crystal & symmetry & method & resistivity times mean free path along worst axis [×10⁻¹⁶ Ω m²] \\
\hline
Au$_{5}$In$_{6}$ & C2/m & DFT (r2SCAN) & 16.8 \\
Zr$_{2}$Ni$_{9}$Ge & P4/mmm & DFT (r2SCAN) & 83.2 \\
V$_{12}$ZnGe$_{3}$ & Pmmm & DFT (r2SCAN) & 24.0 \\
Ti2FeNiIr2Ga2 & P-4m2 & DFT (r2SCAN) & 23.6 \\